formula & space group & theory & result \\
\hline
Rb$_{8}$O$_{3}$Cl$_{2}$ & C2/m & r2SCAN+rVV10 & cell volume 870.5 Å³; number of atoms in the cell 26 \\
Sr3Au2O6 & Pmmm & r2SCAN meta-GGA & cell volume (Z = 1) 173.8 Å³; volume per atom 15.80 Å³ \\